DFT results

HSE06+D3 predicts that In2GaGeS3 (P-3m1) has a calculated least direct gap of 0.79 eV, a calculated band gap with spin-orbit coupling of 0.68 eV, a density of 4.70 g/cm³ and an energy above competing phases of 45 meV/atom. r²SCAN gives MoAlB MAB phase an absorption of a small sphere in water (400 to 700 nm) of 6.8 μm²/μm³ and an absorption of a small sphere in water (700 to 1350 nm) of 5.1 μm²/μm³. r²SCAN gives Ni5Cu6Zn (Cmmm, orthorhombic) a reflectance (450 nm) of 56 %, a reflectance (550 nm) of 61 %, a reflectance (633 nm) of 64 % and a reflectance (650 nm) of 65 %. PET-OMAD-S (machine-learned potential) predicts that the (001) surface plane of WAl (Fd-3m, cubic) (10.9 Å film) has a surface energy of 2.62 J/m². When CuSe (P63/mmc) is measured, the density is 5.99 g/cm³ (klockmannite, natural mineral) and the cohesive energy is 603 kJ/mol (heats of formation). r²SCAN predicts that klockmannite cupric selenide has a density of 5.95 g/cm³, an energy above competing phases of 22 meV/atom, a cohesive energy of 3.39 eV/atom and a states at Fermi level of 0.29 per eV per atom. r²SCAN gives Pd2CuAl (P4/mmm) an interband ε2 (3 eV) of 9.4 and an interband ε2 (5 eV) of 5.2. r²SCAN gives BaAc2ZnO5 (I4/mcm, tetragonal) a bulk modulus of 108 GPa. r²SCAN gives the (110) surface plane of vacancy-ordered double perovskite rubidium hexabromopalladate(IV) (10.9 Å film) a surface energy of 0.13 J/m². PBEsol with spin–orbit coupling gives In2Te (P-3m1, trigonal) a highest phonon energy of 15 meV. HSE predicts that the (100) surface of VPd (P4/nmm) (13.8 Å film) has a calculated band gap of 0.00 eV. the Boltzmann equation for a metal (on r2SCAN's electron-phonon coupling, with PBEsol's spin-orbit correction) predicts that Ca2Pt7HgP3 (I-4m2, tetragonal) has a mean free path of electrons at 300 K in r2SCAN, with any correction for spin-orbit coupling of 4.1 nm, a phonon-limited resistivity at 300 K of 90.09 μΩ cm, a resistivity at 300 K of a square wire 8 nm wide in r2SCAN, with any correction for spin-orbit coupling of 95.2 μΩ cm, a Drude lifetime of the electrons at 300 K in r2SCAN, with any correction for spin-orbit coupling of 10.1 fs, a ratio of the highest to the lowest resistivity by direction in r2SCAN, with any correction for spin-orbit coupling of 4.94 and a phonon-limited resistivity at 300 K along the best direction in r2SCAN, with any correction for spin-orbit coupling of 66.14 μΩ cm. r²SCAN gives the (10-10) surface plane of Sr2YS3 (P-3m1, trigonal) (10.5 Å film) a density of states within about 0.2 eV of the Fermi level of 0.392 states/eV per atom. PET-OMAD-S (machine-learned potential) predicts that ordered Mg0.5Hg0.5SnTe2 (P2/m, monoclinic) has a lowest optical phonon at the zone centre (negative if imaginary) of 28.33 cm⁻¹. r²SCAN gives L10 VIr a net magnetic moment of 0.00 μB per atom. r²SCAN predicts that CaZn2As2 (P-3m1, trigonal) has a mean static permittivity of 19.1, a mean polar phonon of 30 meV and a mean phonon of 19 meV. r²SCAN predicts that LaPdAgIn (R3m) has a plasma frequency of 4.40 eV, a rms Fermi velocity of 4.08 ×10⁵ m/s, a resistivity times mean free path of 13.3 ×10⁻¹⁶ Ω m², a lowest plasma frequency of 2.48 eV, a highest plasma frequency of 5.10 eV and a resistivity times mean free path along best axis of 10.9 ×10⁻¹⁶ Ω m². r²SCAN gives Sn4Ge7C (P3m1) a volume of 24.9 Å³ per atom. r²SCAN gives FeCoZn (P63/mmc, hexagonal) (on the lattice of FeCoSi) a density of states within about 0.2 eV of the Fermi level of 0.736 states/eV per atom, a spin polarisation near the Fermi level of -52.78 % and a largest spin moment on one atom of 2.753 μB. HSE predicts that the (001) surface plane of BaZn2Si2O7 (Cmcm, orthorhombic) (terminated by half a layer of Zn, with 2 O beneath, from the bulk band edges) has a surface ionization energy of 7.24 eV. r2SCAN+rVV10 gives a CrB(010)/Ge(100) junction a shortest distance across of 2.23 Å and an interface dipole of -0.01 eV. r2SCAN+rVV10 predicts that C8H4O4Zn (P21/c) has a formation energy of -0.52 eV per atom. r²SCAN gives LaYInGa (P4mm, tetragonal) an electrons per atom (filled shells, Ga 4p) of 2.1 and a band centre from the Fermi level (filled shells, Ga 4p) of -1.79 eV. r2SCAN+rVV10 gives Cs2ScBr5 (I4mm, tetragonal) an energy above hull of 65 meV/atom, a cohesive energy of 3.66 eV/atom and a density of 3.73 g/cm³. r²SCAN gives Sc4Co3Al16 (P4/mmm, tetragonal) a unscreened plasma energy of free electrons of 2.64 eV, a least unscreened plasma energy over polarisations of 1.61 eV, a lowest plasmon of 16.02 eV, a sunlight absorbed by an opaque piece of 44 %, a daylight through a 10 nm film of 19 % and a width of hyperbolic range of 0.00 eV. Boltzmann equation in r2SCAN gives ordered Mg0.75Zn0.25Se (P-43m, cubic) a share of the lattice thermal conductivity that is tunnelling between modes at 300 K by the Boltzmann equation in r2SCAN of 1.00 %, a ratio of the best direction's lattice thermal conductivity to the worst's at 300 K by the Boltzmann equation in r2SCAN of 1.00, a lattice thermal conductivity in its worst direction at 300 K by the Boltzmann equation in r2SCAN of 16.26 W/(m K), a mean width of the phonons, as a share of their frequency, at 300 K by the Boltzmann equation in r2SCAN of 0.74 % and a mean lattice thermal conductivity in r2SCAN at 300 K of 16.3 W/(m K). r²SCAN gives AgBiGe2O6 (C2/c, monoclinic) an energy above hull of 61 meV/atom, a cohesive energy of 4.40 eV/atom, a density of 6.44 g/cm³ and a formation energy with spin-orbit coupling of -1.352 eV/atom. HSE gives an O monovacancy (V_O) in glassy In40O60 (at.%) (mean over sites) (remark: this method failed its lab check; a learned potential made the glass; often metastable) a transition level above valence band (+2/0) of 2.74 eV and a transition level below conduction band (+2/0) of -0.57 eV. r²SCAN gives Mo2Ir5Pd (Amm2) an absorption of a small sphere in water (400 to 700 nm) of 6.3 μm²/μm³ and an absorption of a small sphere in water (700 to 1350 nm) of 3.1 μm²/μm³. GGA-PBEsol predicts that AgSc2AsSe2 (I-4m2, tetragonal) (+2% uniaxial strain along [100]) (remark: without LO-TO splitting) has a highest zone-center phonon frequency of 271 cm⁻¹. rev-vdW-DF2 gives TiReS4 (P-3m1, trigonal) (at 3 GPa) a volume of 17.3 Å³ per atom. r²SCAN gives HfTaAg (P4/nmm, tetragonal) a lattice constant a of 3.410 Å and a lattice constant c of 9.711 Å. r2SCAN with spin–orbit coupling gives hole transport in Hf2Ru3Sb2 (R3m, rhombohedral) (remark: The undoped crystal's own electrons and holes change the coefficient by 10 μV/K or more up to 10¹⁸ per cm³ at 600 K and up to 10¹⁹ at 900 K, and the second set's often at heavier doping and lower temperature too. Those values hang on the gap, and on giving electrons and holes the same relaxation time. HSE06 gives these bands a gap of 1.05 eV) a highest power factor over relaxation time (300 K) of 7.8 ×10¹⁰ W/(m K² s), a highest power factor over relaxation time (600 K) of 24 ×10¹⁰ W/(m K² s) and a highest power factor over relaxation time (900 K) of 43 ×10¹⁰ W/(m K² s).